tetragonal Na3SbS4 [P-421c], 121Sb Mössbauer spectrum
functional: DFT (r2SCAN)
δ(Sb) relative to InSb: 2.72 mm/s
eQV_zz(Sb): -0.31 mm/s
electric field gradient V$_{zz}$ at Sb: 0.70 ×10²¹ V/m²
quadrupole asymmetry parameter for antimony: 0.00

hexagonal Zr$_6$PdSb$_2$ [P-62m, No. 189], 121Sb nuclear gamma resonance (NGR) spectrum
functional: DFT (r2SCAN)
δ(Sb) relative to InSb: 2.12 mm/s
eQV_zz(Sb): -0.87 mm/s
electric field gradient V$_{zz}$ at Sb: 1.99 ×10²¹ V/m²
quadrupole asymmetry parameter for antimony: 0.00

AgSbF6 [P-31c], 121Sb Mössbauer spectrum
functional: DFT (r2SCAN)
δ(Sb) relative to InSb: 9.68 mm/s
eQV_zz(Sb): 0.44 mm/s
electric field gradient V$_{zz}$ at Sb: -1.01 ×10²¹ V/m²
quadrupole asymmetry parameter for antimony: 0.00

cubic V$_6$AuSb [Pm-3, No. 200], 121Sb nuclear gamma resonance (NGR) spectrum
functional: DFT (r2SCAN)
δ(Sb) relative to InSb: 3.15 mm/s
eQV_zz(Sb): -1.01 mm/s
electric field gradient V$_{zz}$ at Sb: 2.30 ×10²¹ V/m²
quadrupole asymmetry parameter for antimony: 0.00